Computed values

1. beta-PbO2 [P42/mnm]: r2SCAN mean Pb on-site force constant 292 N/m, mean O on-site force constant 162 N/m
2. CsCuO [Cmcm, No. 63]: r2SCAN+rVV10 mean Cs on-site force constant 33 N/m, mean Cu on-site force constant 215 N/m, mean O on-site force constant 182 N/m
3. GaAl₂Te₃ [C2/m, No. 12]: r2SCAN+rVV10 mean Ga on-site force constant 125 N/m, mean Al on-site force constant 133 N/m, mean Te on-site force constant 107 N/m
4. CuGaCr₄Se₈ [F4̄3m, No. 216]: r2SCAN mean Cu on-site force constant 65 N/m, mean Ga on-site force constant 134 N/m, mean Cr on-site force constant 171 N/m, mean Se on-site force constant 139 N/m
5. Be₂(AsO₄)(OH)·2H₂O [P2₁/c, No. 14]: r2SCAN+rVV10 mean Be on-site force constant 276 N/m, mean H on-site force constant 247 N/m, mean As on-site force constant 853 N/m, mean O on-site force constant 411 N/m
6. TbS [Fm3̄m, No. 225]: r2SCAN mean Tb on-site force constant 107 N/m, mean S on-site force constant 144 N/m
7. LaHfSbO6 [P-31c]: r2SCAN mean La on-site force constant 142 N/m, mean Hf on-site force constant 380 N/m, mean Sb on-site force constant 592 N/m, mean O on-site force constant 204 N/m
8. Gd2Mo2O7 [I41/a]: r2SCAN+U mean Gd on-site force constant 183 N/m, mean Mo on-site force constant 408 N/m, mean O on-site force constant 188 N/m
9. EuCl3·6H2O [P2/c]: r2SCAN+rVV10 mean Eu on-site force constant 226 N/m, mean O on-site force constant 565 N/m, mean H on-site force constant 263 N/m, mean Cl on-site force constant 50 N/m
10. SrCaAuSb [F4̄3m, No. 216]: r2SCAN+rVV10 mean Sr on-site force constant 70 N/m, mean Ca on-site force constant 48 N/m, mean Au on-site force constant 16 N/m, mean Sb on-site force constant 74 N/m
11. BaGeOF₄ [Pbcm, No. 57]: r2SCAN mean Ba on-site force constant 97 N/m, mean Ge on-site force constant 529 N/m, mean O on-site force constant 282 N/m, mean F on-site force constant 133 N/m
12. pretulite (ScPO₄): r2SCAN mean Sc on-site force constant 236 N/m, mean P on-site force constant 1010 N/m, mean O on-site force constant 355 N/m
13. AgPS₂ [R3̄, No. 148]: r2SCAN mean Ag on-site force constant 35 N/m, mean P on-site force constant 195 N/m, mean S on-site force constant 137 N/m
14. YCuO₃ [Pnma, No. 62]: r2SCAN mean Y on-site force constant 201 N/m, mean Cu on-site force constant 381 N/m, mean O on-site force constant 191 N/m
15. CaVOSe₂ [C2/m, No. 12]: r2SCAN mean Ca on-site force constant 88 N/m, mean V on-site force constant 162 N/m, mean O on-site force constant 173 N/m, mean Se on-site force constant 98 N/m
16. CaB₄O₆F₂ [P1̄, No. 2]: r2SCAN mean Ca on-site force constant 117 N/m, mean B on-site force constant 623 N/m, mean O on-site force constant 466 N/m, mean F on-site force constant 175 N/m
17. CaRuO3 [Pnma]: r2SCAN mean Ca on-site force constant 119 N/m, mean Ru on-site force constant 412 N/m, mean O on-site force constant 165 N/m
18. AgAsO₄ [C2/c, No. 15]: r2SCAN mean Ag on-site force constant 403 N/m, mean As on-site force constant 687 N/m, mean O on-site force constant 265 N/m
19. Mg3CdTe4 [P-4m2]: r2SCAN+rVV10 mean Mg on-site force constant 80 N/m, mean Cd on-site force constant 77 N/m, mean Te on-site force constant 97 N/m
20. HgZnS2 [I-42d]: r2SCAN mean Hg on-site force constant 69 N/m, mean Zn on-site force constant 104 N/m, mean S on-site force constant 133 N/m
21. La₃O₄Br [Cmcm, No. 63]: r2SCAN mean La on-site force constant 206 N/m, mean O on-site force constant 125 N/m, mean Br on-site force constant 34 N/m
22. MoSI [F4̄3m, No. 216]: r2SCAN mean Mo on-site force constant 367 N/m, mean S on-site force constant 212 N/m, mean I on-site force constant 92 N/m
23. SnH₅C₂PO₃ [Cc, No. 9]: r2SCAN+rVV10 mean Sn on-site force constant 176 N/m, mean H on-site force constant 222 N/m, mean C on-site force constant 777 N/m, mean P on-site force constant 924 N/m, mean O on-site force constant 317 N/m
24. TlCrF₄ [C2/c, No. 15]: r2SCAN+U mean Tl on-site force constant 34 N/m, mean Cr on-site force constant 438 N/m, mean F on-site force constant 127 N/m